Compound & Symmetry & Method & Remark & Net moment [μB/formula unit] \\
\hline
Li3BiTe & P4/nmm & r2SCAN+rVV10 & - & 0.00 \\
weberite-type Na2NiCrF7 & - & r2SCAN & - & 5.00 \\
CaPd3 & Pm-3m & r2SCAN & - & 0.00 \\
Ba3(O2)4 & Pmmm & r2SCAN & - & 0.00 \\
MgHf2CoNi2Sb3 & Cm & r2SCAN & - & 0.00 \\
Be2(PO4)F & Cc & r2SCAN & - & 0.00 \\
BaLaAlO4 & P2_12_12_1 & r2SCAN & - & 0.00 \\
Rb2MnCl6 & Fm-3m & r2SCAN+U+rVV10 & - & 0.00 \\
Fe3C2 & Cmcm & r2SCAN & doubtful; another spin order may be lower & 3.73 \\
NaCrF6 & Fm-3m & PBEsol+SOC & another spin order may be lower & 1.00 \\
Ba4InNbO8 & Cmmm & r2SCAN & - & 0.00 \\
Na6Ca(SO4)4 & P2_1/c & r2SCAN+rVV10 & - & 0.00 \\
Mo3Ni3P2S & P-62m & r2SCAN & - & 0.00 \\
Pd3P4S2 & Pbca & HSE06+D3 & - & 0.00 \\
Sr2Mn6O13 & C2/m & r2SCAN & another spin order may be lower & 19.99 \\
Ta6Cr5Fe & Immm & r2SCAN & - & 3.05 \\
Fe5CoPt4 & Pmmm & HSE06 & - & 19.98 \\
In7Mo & Im-3m & PBE & not the ground state & 1.94 \\
Tl2SrSe2 & R-3m & HSE06+D3 & - & 0.00 \\
NbMoWCrN2 & P4mm & SCAN+rVV10 & another spin order may be lower & 1.58 \\
Cu4Co6SO12 & Fmm2 & r2SCAN & - & 0.00 \\
Mn2Pt3O8 & C2/m & r2SCAN+U+rVV10 & - & 0.00 \\
CaCoS2O8 & C2/m & B3LYP & other calculations of this phase find no net moment & 3.0 \\
GaSn2Br5 & P-1 & r2SCAN+rVV10 & - & 0.00 \\